Computed values

Formula	Space group	Theory	Result
AgAuTiMg	No. 216	PBEsol+DMFT	linear specific heat coefficient γ 7.016 mJ/(mol K²)
Co$_{4}$WHf$_{5}$	No. 123	PBEsol+DMFT	linear specific heat coefficient γ 42.70 mJ/(mol K²)
ScAgP$_{2}$O$_{7}$	No. 14	r2SCAN	phonon entropy S$_{ph}$(50 K) 25 J/(mol K); phonon entropy S$_{ph}$(100 K) 67 J/(mol K); phonon entropy S$_{ph}$(200 K) 146 J/(mol K); phonon entropy S$_{ph}$(298 K) 211 J/(mol K); phonon entropy S$_{ph}$(600 K) 360 J/(mol K); phonon entropy S$_{ph}$(1000 K) 487 J/(mol K)
Fe$_{5}$As$_{4}$	No. 44	PBEsol+DMFT	linear specific heat coefficient γ 125.64 mJ/(mol K²)